DFT results

## AgIn6Sn2 (#12)
r²SCAN results
unscreened Drude plasma energy: 6.41 eV
smallest principal Drude plasma energy ħω_p: 5.25 eV
energy of the lowest-lying plasmon: 11.26 eV
−Re(ε)/Im(ε) at a wavelength of 633 nm: 1.3
absorptance averaged over the solar spectrum in the opaque limit: 17 %
daylight transmission at 10 nm thickness: 15 %

## LaAg3Ga2 (Cmmm)
r²SCAN results
unscreened Drude plasma energy: 5.41 eV
smallest principal Drude plasma energy ħω_p: 4.83 eV
energy of the lowest-lying plasmon: 11.51 eV
−Re(ε)/Im(ε) at a wavelength of 633 nm: 0.37
absorptance averaged over the solar spectrum in the opaque limit: 37 %
daylight transmission at 10 nm thickness: 28 %

## Sc2Rh4ZnIn (P4/mmm)
r²SCAN results
unscreened Drude plasma energy: 4.31 eV
energy of the lowest-lying plasmon: 13.15 eV
−Re(ε)/Im(ε) at a wavelength of 633 nm: 0.31
absorptance averaged over the solar spectrum in the opaque limit: 44 %
daylight transmission at 10 nm thickness: 34 %
width of the hyperbolic region: 0.00 eV

## Al5Pt3Si (#15)
r²SCAN results
unscreened Drude plasma energy: 5.88 eV
smallest principal Drude plasma energy ħω_p: 5.66 eV
energy of the lowest-lying plasmon: 17.86 eV
−Re(ε)/Im(ε) at a wavelength of 633 nm: 3.0
absorptance averaged over the solar spectrum in the opaque limit: 22 %
daylight transmission at 10 nm thickness: 58 %

## IrPt3Sb8 (#148)
r²SCAN results
unscreened Drude plasma energy: 3.13 eV
energy of the lowest-lying plasmon: 17.58 eV
absorptance averaged over the solar spectrum in the opaque limit: 49 %
daylight transmission at 10 nm thickness: 14 %
width of the hyperbolic region: 0.00 eV
mean interband ε″ (800–2500 nm): 12

## TiBe (Pm-3m)
r²SCAN results
unscreened Drude plasma energy: 2.43 eV
energy of the lowest-lying plasmon: 5.56 eV
absorptance averaged over the solar spectrum in the opaque limit: 44 %
daylight transmission at 10 nm thickness: 15 %
mean interband ε″ (800–2500 nm): 31

## Rh2Si2U (#139)
r²SCAN results
unscreened Drude plasma energy: 2.54 eV
smallest principal Drude plasma energy ħω_p: 1.85 eV
energy of the lowest-lying plasmon: 18.14 eV
−Re(ε)/Im(ε) at a wavelength of 633 nm: 0.08
absorptance averaged over the solar spectrum in the opaque limit: 43 %
daylight transmission at 10 nm thickness: 25 %

## Ga2LaNiRh (#129)
r²SCAN results
unscreened Drude plasma energy: 4.50 eV
smallest principal Drude plasma energy ħω_p: 3.17 eV
energy of the lowest-lying plasmon: 13.35 eV
−Re(ε)/Im(ε) at a wavelength of 633 nm: 0.24
absorptance averaged over the solar spectrum in the opaque limit: 37 %
daylight transmission at 10 nm thickness: 26 %

## Ag8Al4Ba (#139)
r²SCAN results
unscreened Drude plasma energy: 5.01 eV
smallest principal Drude plasma energy ħω_p: 4.74 eV
energy of the lowest-lying plasmon: 8.49 eV
−Re(ε)/Im(ε) at a wavelength of 633 nm: 0.70
absorptance averaged over the solar spectrum in the opaque limit: 31 %
daylight transmission at 10 nm thickness: 27 %

## Ba8InPt2Rh (#10)
r²SCAN results
unscreened Drude plasma energy: 1.64 eV
smallest principal Drude plasma energy ħω_p: 1.54 eV
energy of the lowest-lying plasmon: 8.66 eV
−Re(ε)/Im(ε) at a wavelength of 633 nm: 0.39
absorptance averaged over the solar spectrum in the opaque limit: 52 %
daylight transmission at 10 nm thickness: 47 %

## titanium diarsenide (TiAs2) (#140)
r²SCAN results
unscreened Drude plasma energy: 2.25 eV
smallest principal Drude plasma energy ħω_p: 1.98 eV
energy of the lowest-lying plasmon: 20.31 eV
absorptance averaged over the solar spectrum in the opaque limit: 48 %
daylight transmission at 10 nm thickness: 17 %
width of the hyperbolic region: 0.00 eV

## ScPdZnAl (F-43m)
r²SCAN results
unscreened Drude plasma energy: 4.81 eV
energy of the lowest-lying plasmon: 14.35 eV
−Re(ε)/Im(ε) at a wavelength of 633 nm: 0.63
absorptance averaged over the solar spectrum in the opaque limit: 44 %
daylight transmission at 10 nm thickness: 38 %
mean interband ε″ (800–2500 nm): 26

## CuNiRuSi (#216)
r²SCAN results
unscreened Drude plasma energy: 5.09 eV
energy of the lowest-lying plasmon: 20.57 eV
−Re(ε)/Im(ε) at a wavelength of 633 nm: 0.26
absorptance averaged over the solar spectrum in the opaque limit: 42 %
daylight transmission at 10 nm thickness: 30 %
mean interband ε″ (800–2500 nm): 31

## Cu5Ni6Sb (#10)
r²SCAN results
unscreened Drude plasma energy: 4.44 eV
smallest principal Drude plasma energy ħω_p: 3.84 eV
energy of the lowest-lying plasmon: 13.00 eV
−Re(ε)/Im(ε) at a wavelength of 633 nm: 0.44
absorptance averaged over the solar spectrum in the opaque limit: 35 %
daylight transmission at 10 nm thickness: 27 %

## Ag3Au4In (#139)
r²SCAN results
unscreened Drude plasma energy: 7.53 eV
smallest principal Drude plasma energy ħω_p: 6.47 eV
−Re(ε)/Im(ε) at a wavelength of 633 nm: 2.4
absorptance averaged over the solar spectrum in the opaque limit: 17 %
daylight transmission at 10 nm thickness: 42 %
width of the hyperbolic region: 0.00 eV

## AgCTi3 (#221)
r²SCAN results
unscreened Drude plasma energy: 2.77 eV
energy of the lowest-lying plasmon: 14.34 eV
absorptance averaged over the solar spectrum in the opaque limit: 48 %
daylight transmission at 10 nm thickness: 18 %
mean interband ε″ (800–2500 nm): 20

## Cu3GaY2 (#44)
r²SCAN results
unscreened Drude plasma energy: 4.57 eV
smallest principal Drude plasma energy ħω_p: 4.16 eV
energy of the lowest-lying plasmon: 13.00 eV
−Re(ε)/Im(ε) at a wavelength of 633 nm: 0.95
absorptance averaged over the solar spectrum in the opaque limit: 32 %
daylight transmission at 10 nm thickness: 42 %

## HfRh4In3 (I4/mmm)
r²SCAN results
unscreened Drude plasma energy: 4.14 eV
smallest principal Drude plasma energy ħω_p: 3.32 eV
energy of the lowest-lying plasmon: 13.39 eV
absorptance averaged over the solar spectrum in the opaque limit: 48 %
daylight transmission at 10 nm thickness: 23 %
width of the hyperbolic region: 0.00 eV

## protactinium diphosphide (PaP2) (#129)
r²SCAN results
unscreened Drude plasma energy: 4.15 eV
smallest principal Drude plasma energy ħω_p: 1.67 eV
energy of the lowest-lying plasmon: 18.11 eV
absorptance averaged over the solar spectrum in the opaque limit: 48 %
daylight transmission at 10 nm thickness: 18 %
width of the hyperbolic region: 0.11 eV

## Hf2PdPt3 (#26)
r²SCAN results
unscreened Drude plasma energy: 2.01 eV
smallest principal Drude plasma energy ħω_p: 1.92 eV
energy of the lowest-lying plasmon: 13.24 eV
absorptance averaged over the solar spectrum in the opaque limit: 46 %
daylight transmission at 10 nm thickness: 24 %
width of the hyperbolic region: 0.00 eV

## TiMnIrZn (F-43m)
r²SCAN results
unscreened Drude plasma energy: 3.84 eV
energy of the lowest-lying plasmon: 15.05 eV
absorptance averaged over the solar spectrum in the opaque limit: 48 %
daylight transmission at 10 nm thickness: 27 %
mean interband ε″ (800–2500 nm): 25

## Cu2HfGa (P63/mmc)
r²SCAN results
unscreened Drude plasma energy: 4.03 eV
smallest principal Drude plasma energy ħω_p: 3.80 eV
energy of the lowest-lying plasmon: 14.58 eV
absorptance averaged over the solar spectrum in the opaque limit: 49 %
daylight transmission at 10 nm thickness: 20 %
width of the hyperbolic region: 0.00 eV

## CuLaRhZn (#160)
r²SCAN results
unscreened Drude plasma energy: 4.08 eV
smallest principal Drude plasma energy ħω_p: 3.06 eV
energy of the lowest-lying plasmon: 8.70 eV
−Re(ε)/Im(ε) at a wavelength of 633 nm: 0.20
absorptance averaged over the solar spectrum in the opaque limit: 39 %
daylight transmission at 10 nm thickness: 26 %

## Pd4Ti4Zn (#139)
r²SCAN results
unscreened Drude plasma energy: 2.67 eV
smallest principal Drude plasma energy ħω_p: 2.46 eV
energy of the lowest-lying plasmon: 11.07 eV
absorptance averaged over the solar spectrum in the opaque limit: 42 %
daylight transmission at 10 nm thickness: 20 %
width of the hyperbolic region: 0.00 eV